DFT results

compound & symmetry & theory & result \\
\hline
TiIn4N5 & I-4m2 & r²SCAN & unit cell volume 298.6 Å³; number of formula units Z 2 \\
Ru & Fm-3m & GGA-PBEsol & volume of the unit cell (4 atoms) 53.52 Å³ \\
Cu$_6$Al$_5$ intermetallic & Cm & r²SCAN & conventional cell volume (Z = 2) 292.8 Å³ \\
BaAg$_2$Hg$_2$S$_4$ (barium silver mercury sulfide) & P4/nbm & r²SCAN+rVV10 & volume of the conventional unit cell 496.3 Å³; number of formula units Z 2 \\
LiBa$_2$CuO$_4$ (lithium barium copper oxide) & P4/mmm & SevenNet-l3i5 (machine-learned potential) & unit cell volume 127.2 Å³; number of atoms in the cell 8 \\
BaSc$_2$Si$_3$O$_{10}$ & P2$_1$/m & r²SCAN & unit-cell volume (32 atoms) 398.1 Å³ \\
Th$_2$Zn$_{17}$ intermetallic & R$\bar{3}$m & r²SCAN & unit cell volume (hexagonal axes) 909.1 Å³; number of formula units Z 3; volume per atom 15.95 Å³ \\
Fe$_3$PdN (iron palladium nitride) & Pm$\bar{3}$m & r²SCAN & unit cell volume (Z = 1) 57.10 Å³; volume per atom 11.42 Å³ \\
AlTe (aluminum telluride) & Fm$\bar{3}$m & SevenNet-0 (machine-learned potential) & volume of the unit cell 210.4 Å³; number of atoms in the cell 8 \\
Na$_4$HClBr$_2$ & P2/m & HSE & conventional cell volume 185.0 Å³; number of atoms in the cell 8; volume per atom 23.13 Å³ \\
BaPb$_2$ intermetallic & P$\bar{3}$m1 & GGA-PBEsol & unit-cell volume (3 atoms) 109.1 Å³ \\
GeP$_2$ & Pa$\bar{3}$ & r²SCAN & unit cell volume (Z = 4) 212.5 Å³ \\